Simulation summary

1. Ba3 Mg1 Mo2 O9 (C2): r2SCAN+U electron density of states mass 4.4 m_e, effective density of conduction states at 300 K 2.3e+20 per cm³, distance to the next conduction band of its spin 0.43 eV, hole mass 3.5 m_e, hole density of states mass 3.0 m_e, effective density of valence states at 300 K 1.3e+20 per cm³
2. B0.46Al0.28Si0.26O0.652N0.652 glass: r2SCAN with HSE06's shift (remark: a learned potential made the glass) calculated Tauc gap 5.040 eV, refractive index at 633 nm 1.760
3. Ag1 Ir1 S2 (P2_1/m): r2SCAN static permittivity 11.1
4. Zr2GaC (R3m): r2SCAN+SOC (remark: doubtful: it includes the strain energy of another functional's geometry) energy of formation -0.83 eV per atom